Simulation summary

r²SCAN run on MnRhPtCu [Pmmm] finished: field gradient Vzz (Cu) = -1.55 ×10²¹ V/m², quadrupole coupling size (Cu) = 8.27 MHz, highest NQR line (Cu) = 4.14 MHz